Computed values

formula  space group  method  result
tetragonal Sn3La6O2  I4/mmm  r2SCAN+rVV10  conventional cell volume 635.2 Å³; number of formula units Z 2
monoclinic Np4LaO12  C2/m  r2SCAN  conventional cell volume 585.1 Å³; number of atoms in the cell 34